Cd3SeS2 (Fdd2), Se vacancy, in the growth that favours it most by r²SCAN+rVV10 with HSE06 band edges (remark: further charges may be stable) => E$_{form}$ at the VBM (q = +2) -0.71 eV, E$_{form}$ at the VBM (q = +1) 0.83 eV, E$_{form}$ at the VBM (q = 0) 1.31 eV
strontium aluminum fluoride SrAlF$_5$ (P2$_1$/c), substitutional Y impurity at the Sr site, Wyckoff site 4e at 0.26, 0.72, 0.54, growth conditions giving the lowest defect formation energy by r²SCAN with HSE06 band edges => E$_{form}$ at the VBM (q = +1) -6.05 eV, E$_{form}$ at the VBM (q = 0) 2.73 eV, E$_{form}$ at the VBM (q = -1) 12.42 eV
GeTa2O6 (Cc), As on Ge's site, in the growth that favours it most by r²SCAN with HSE06 band edges => E$_{form}$ at the VBM (q = +1) -0.88 eV, E$_{form}$ at the VBM (q = 0) 2.04 eV, E$_{form}$ at the VBM (q = -1) 5.02 eV
double perovskite SmSr$_2$SbO$_6$, Sm monovacancy, defect formation energy minimized over growth conditions by r²SCAN with HSE06 band edges => E$_{form}$ at the VBM (q = +3) 1.41 eV, E$_{form}$ at the VBM (q = +2) 2.49 eV, E$_{form}$ at the VBM (q = +1) 3.57 eV, E$_{form}$ at the VBM (q = 0) 4.83 eV, E$_{form}$ at the VBM (q = -2) 7.46 eV, E$_{form}$ at the VBM (q = -3) 9.25 eV